Computed values

CrFeLi2O8P2 in P21/m, No. 11 / r2SCAN+U / me* along b 2.8 m_e
K3NdPm2Te6 in C2/m, No. 12 / r2SCAN+rVV10 / me* along b 0.41 m_e / me*[100] 0.41 m_e / electron effective mass perpendicular to the ab plane 0.71 m_e
C16H20N2O in C2, No. 5 / r2SCAN+rVV10 / me* along b 0.94 m_e / conduction-band effective mass at 3° from the a axis 41 m_e
Ca2O6TaW in R3, No. 146 / r2SCAN+U / effective mass of electrons in the (001) plane 1.8 m_e / electron effective mass me* along the c direction 1.6 m_e
MnO3S in R-3, No. 148 / r2SCAN+U / effective mass of electrons in the (001) plane 20 m_e / electron effective mass me* along the c direction 6.8 m_e
π-BO3Y / r2SCAN / electron effective mass along a direction 16° from the reciprocal axis c* 1.3 m_e / conduction-band effective mass at 16° from the a axis 1.7 m_e / me* along b 3.0 m_e
Cs2O9P2V2 in P-1, No. 2 / r2SCAN+U / me* (9° from [110]) 2.2 m_e / me* (14° from [1−10]) 8.9 m_e
Cl5PrRb2 in Pnma, No. 62 / r2SCAN+rVV10 / me*[100] 2.2 m_e / me* along b 4.0 m_e / electron effective mass me* along the c direction 16 m_e
Cs2LiInP2 in Ibam / r2SCAN+rVV10 / me*[100] 0.41 m_e / electron effective mass me* along the c direction 0.57 m_e / me* along b 2.0 m_e
PaMo6S8 in R-3 / r2SCAN / effective mass of electrons in the (001) plane 4.0 m_e / electron effective mass me* along the c direction 5.0 m_e
KO8S2V in R-3, No. 148 / r2SCAN+U / effective mass of electrons in the (001) plane 7.4 m_e
B2O3 in P212121, No. 19 / r2SCAN / electron effective mass me* along the c direction 0.69 m_e / me*[100] 0.87 m_e / me* along b 1.3 m_e